Calculated properties

Rb2MoS4 in Pnma by r2SCAN+rVV10 → band gap pressure coefficient -61.9 meV/GPa, theoretical change in band gap per unit volumetric strain 1.16 eV, theoretical logarithmic volume derivative of the minimum direct bandgap 1.16 eV, K 18.8 GPa
C30H28CuN8O6S2 in P-1 by r2SCAN+rVV10 → band gap pressure coefficient -85.0 meV/GPa, theoretical change in band gap per unit volumetric strain 0.99 eV, theoretical logarithmic volume derivative of the minimum direct bandgap 1.04 eV, K 11.6 GPa